Calculated properties

Compound	Space group	System	Method	Wave-like tunneling fraction of the lattice thermal conductivity at room temperature from the Boltzmann transport equation in r2SCAN with the mass of one element altered [%]	Four-phonon contribution to the total scattering rate of heat-carrying phonons at room temperature with one element's mass modified (BTE, r2SCAN) [%]	Λ50 at room temperature (phonon BTE, r2SCAN, mass of one element changed) [nm]	Lattice thermal conductivity along the a axis at room temperature from the Boltzmann transport equation in r2SCAN with the atomic mass of one element changed [W m-1 K-1]	κL along b at room temperature (r2SCAN, phonon BTE, modified mass for one element) [W m-1 K-1]	κL along c at room temperature (r2SCAN BTE, mass of one atomic species changed) [W m-1 K-1]
Ag2CdGeS4	Pmn21	temperature: 300, mass of: Ag, mass: 6.9	Boltzmann equation in r²SCAN, with Ag's mass set to 6.9	12.70	19.5	45.8	1.95	1.19	1.76